Simulation summary

At the DFT-PBEsol level, tetragonal SrCaS2 (P4/mmm, no. 123) shows a density of 3.240 g/cm³, a mean distance to the nearest neighbour of 2.907 Å, a mean distance from Sr to its 6 nearest neighbours of 2.908 Å and a mean distance from Ca to its 6 nearest neighbours of 2.908 Å.